Formula & Space group & Case & Method & max. power factor/τ (T = 300 K) [×10¹⁰ W/(m K² s)] & max. power factor/τ (T = 600 K) [×10¹⁰ W/(m K² s)] & max. power factor/τ (T = 900 K) [×10¹⁰ W/(m K² s)] \\
\hline
lithium indium diphosphate & No. 4 & CB electrons & r2SCAN+SOC & 3.1 & 8.4 & 15 \\